Calculated properties

With rev-vdW-DF2, we obtain for orthorhombic Cl1 I1 Tl2 [Amm2, no. 38] a unit cell volume of 283.9 Å³ and a number of formula units Z of 2.
With HSE06, we obtain for hexagonal F2 I1 Rb1 [P63/mmc, no. 194] a conventional cell volume (Z = 2) of 239.1 Å³ and a volume per atom of 29.89 Å³.
With LDA, we obtain for rhombohedral Al2 Ga3 Sb5 [R3m, no. 160] a conventional cell volume (hexagonal axes) of 841.1 Å³, a number of formula units Z of 3 and a volume per atom of 28.04 Å³.
Calculations on tetragonal Ba1 Bi1 Ca2 P1 [P4mm, no. 99] with PBEsol yield a conventional cell volume (5 atoms) of 185.5 Å³ and a volume per atom of 37.10 Å³.
Calculations on orthorhombic Ge1 Ni2 Si1 [Pmc21, no. 26] with r²SCAN yield a volume of the conventional unit cell of 100.8 Å³, a number of formula units Z of 2 and a volume per atom of 12.60 Å³.
With HSE06, we obtain for trigonal C3 N12 Y8 [P-31m, no. 162] a cell volume of 341.6 Å³ and a number of atoms in the cell of 23.
With r²SCAN, we obtain for hexagonal Ir2 Si4 U3 [P-62m, no. 189] a volume of the unit cell of 172.4 Å³ and a number of atoms in the cell of 9.
Calculations on W3Ag [Pm-3m] with PET-OMAD-S (machine-learned potential) yield a unit cell volume (Z = 1) of 62.62 Å³.
Calculations on LaFeGe3 [I4mm] with PBEsol yield a volume of the conventional unit cell (Z = 2) of 182.7 Å³ and a volume per atom of 18.27 Å³.
Calculations on zinc-blende BeSe [F-43m] with GFN1-xTB (tight binding) yield a unit-cell volume (Z = 4) of 136.1 Å³ and a volume per atom of 17.01 Å³.
With r2SCAN+rVV10, we obtain for triclinic rhenium(VII) fluoride [P-1, no. 2] a unit cell volume (16 atoms) of 201.8 Å³.
With r2SCAN+rVV10+SOC, we obtain for SrInSn [P63mc] a volume of the unit cell (6 atoms) of 178.4 Å³.
With MACE-MPA-0 (machine-learned potential), we obtain for tetragonal C1 La1 Sn1 [P4/nmm, no. 129] a unit cell volume (Z = 2) of 144.1 Å³ and a volume per atom of 24.02 Å³.
Calculations on Hf2V2N3 [I4/mmm] with PBEsol yield a unit-cell volume (Z = 2) of 156.7 Å³.
With LAK, we obtain for Sr4V2O4(Se2O5)(SeO3)4 [Fdd2] a unit cell volume of 4013 Å³ and a number of atoms in the cell of 264.
With rev-vdW-DF2, we obtain for monoclinic ordered W0.5Mo0.5S2 [Pm, no. 6] a volume of the unit cell (6 atoms) of 108.3 Å³.